{"formula": "Sn3MoS8", "sg": "P3m1, No. 156", "xc": "PBEsol+DMFT", "electronic specific heat coefficient [mJ/(mol K²)]": 10.80}
{"formula": "Ni2PtRuGe2", "sg": "P4mm, No. 99", "xc": "PBEsol+DMFT", "electronic specific heat coefficient [mJ/(mol K²)]": 15.384}
{"formula": "InPt5", "case": "(010)-oriented film, film thickness ~8 Å, {110}-oriented with respect to the parent cubic axes, Pd in place of the outermost Pt", "xc": "PBEsol+DMFT", "electronic specific heat coefficient [mJ/(mol K²)]": 17.118}
{"formula": "Ti2YLaO6", "sg": "P4/mmm, No. 123", "case": "cell parameters taken from LaYSc2O6", "xc": "PBEsol+DMFT", "electronic specific heat coefficient [mJ/(mol K²)]": 16.92}
{"formula": "Al3TaTi2", "sg": "Cmmm, No. 65", "xc": "PBEsol+DMFT", "electronic specific heat coefficient [mJ/(mol K²)]": 10.308}
{"formula": "Co2Fe", "sg": "P21/m, No. 11", "xc": "PBEsol+DMFT", "electronic specific heat coefficient [mJ/(mol K²)]": 26.442}
{"formula": "VTaHf2S4Se4", "sg": "C2/m, No. 12", "xc": "PBEsol+DMFT", "electronic specific heat coefficient [mJ/(mol K²)]": 69.43}
{"formula": "Al3FeRu4", "sg": "P4/mmm, No. 123", "case": "uniaxial strain ∥ [001]: -1.5%", "xc": "PBEsol+DMFT", "electronic specific heat coefficient [mJ/(mol K²)]": 22.856}
{"formula": "Co2LiSi", "sg": "Fm-3m, No. 225", "case": "cell parameters taken from MnCo2Si", "xc": "PBEsol+DMFT", "electronic specific heat coefficient [mJ/(mol K²)]": 5.808}
{"formula": "PdSe2", "sg": "Pa-3, No. 205", "xc": "PBEsol+DMFT", "electronic specific heat coefficient [mJ/(mol K²)]": 5.049}
{"formula": "Ta4NbFe", "sg": "C2/m", "xc": "PBEsol+DMFT", "electronic specific heat coefficient [mJ/(mol K²)]": 13.086}
{"formula": "CuNb3N", "sg": "Pm-3m, No. 221", "case": "cell parameters taken from Nb3AuN", "xc": "PBEsol+DMFT", "electronic specific heat coefficient [mJ/(mol K²)]": 13.385}
{"formula": "Co6PtIrSi4", "sg": "Pm, No. 6", "xc": "PBEsol+DMFT", "electronic specific heat coefficient [mJ/(mol K²)]": 50.00}
{"formula": "NiPd3", "sg": "Cmmm", "xc": "PBEsol+DMFT", "electronic specific heat coefficient [mJ/(mol K²)]": 20.092}
{"formula": "ErFe2Si2", "sg": "I4/mmm", "case": "(100) surface, 5.8 Å film", "xc": "PBEsol+DMFT", "electronic specific heat coefficient [mJ/(mol K²)]": 41.225}
{"formula": "AgTi2Zr3", "sg": "P4/mmm, No. 123", "case": "(110) slab, 8.7 Å thick layer", "xc": "PBEsol+DMFT", "electronic specific heat coefficient [mJ/(mol K²)]": 30.084}
{"formula": "GaMo2C MAX phase", "xc": "PBEsol+DMFT", "electronic specific heat coefficient [mJ/(mol K²)]": 5.812}
{"formula": "CoNi2Pd", "sg": "P4/mmm", "case": "+2% biaxial strain in the (001) plane", "xc": "PBEsol+DMFT", "electronic specific heat coefficient [mJ/(mol K²)]": 110.40}
{"formula": "TiV2Ag2S6", "sg": "C2/m, No. 12", "xc": "PBEsol+DMFT", "electronic specific heat coefficient [mJ/(mol K²)]": 49.92}
{"formula": "CoIn", "sg": "P6/mmm", "case": "(10-10) surface, 10.4 Å film", "xc": "PBEsol+DMFT", "electronic specific heat coefficient [mJ/(mol K²)]": 39.10}
{"formula": "TiSeTe", "sg": "P3m1, No. 156", "case": "cell parameters taken from MnSeTe", "xc": "PBEsol+DMFT", "electronic specific heat coefficient [mJ/(mol K²)]": 2.817}
{"formula": "CuRu9Fe2", "sg": "P4/mmm, No. 123", "case": "under biaxial strain of +0.75% in the (001) plane", "xc": "PBEsol+DMFT", "electronic specific heat coefficient [mJ/(mol K²)]": 50.05}
{"formula": "IrRuTiMg", "sg": "F-43m, No. 216", "case": "under biaxial strain of +1% in the (111) plane", "xc": "PBEsol+DMFT", "electronic specific heat coefficient [mJ/(mol K²)]": 7.260}
{"formula": "Pd2ZrZn", "sg": "P63/mmc, No. 194", "case": "cell parameters taken from MgZrPd2", "xc": "PBEsol+DMFT", "electronic specific heat coefficient [mJ/(mol K²)]": 5.548}
{"formula": "CrCo5", "case": "(100) film, about 7 Å thick ({110} on the underlying cubic axes), with Rh for the outermost Co", "xc": "PBEsol+DMFT", "electronic specific heat coefficient [mJ/(mol K²)]": 37.176}
{"formula": "ordered Zr0.5Ti0.5", "sg": "P-6m2, No. 187", "case": "(1,1) superlattice", "xc": "PBEsol+DMFT", "electronic specific heat coefficient [mJ/(mol K²)]": 2.795}
{"formula": "Al4NiSc2Si2", "case": "(001)-oriented film, thickness ≈ 9 Å, indices referred to the ordered cell, Lu substituted for the outermost Sc", "xc": "PBEsol+DMFT", "electronic specific heat coefficient [mJ/(mol K²)]": 9.729}
{"formula": "Pd5FeV2", "sg": "P-4m2, No. 115", "case": "cell parameters taken from V2FeCu5", "xc": "PBEsol+DMFT", "electronic specific heat coefficient [mJ/(mol K²)]": 14.384}
{"formula": "CoRh2Ge", "sg": "I4/mmm, No. 139", "xc": "PBEsol+DMFT", "electronic specific heat coefficient [mJ/(mol K²)]": 35.564}
{"formula": "V2CAs2", "sg": "R-3m, No. 166", "case": "ultrathin sheet, 1L nanosheet", "xc": "PBEsol+DMFT", "electronic specific heat coefficient [mJ/(mol K²)]": 9.615}
{"formula": "Ni2TbP2", "sg": "I4/mmm, No. 139", "case": "(100) slab, 3.8 Å thick layer", "xc": "PBEsol+DMFT", "electronic specific heat coefficient [mJ/(mol K²)]": 6.040}
{"formula": "HfInPd2", "sg": "Cmmm, No. 65", "xc": "PBEsol+DMFT", "electronic specific heat coefficient [mJ/(mol K²)]": 5.724}